DFT results

* B2 TiOs: DFT (r2SCAN) density 13.49 g/cm³, states at Fermi level 0.164 per eV per atom
* trigonal Ti16Cu11P16Te8 (space group P-3m1, no. 164): DFT (r2SCAN) density 5.64 g/cm³, cohesive energy 4.50 eV/atom, states at Fermi level 0.344 per eV per atom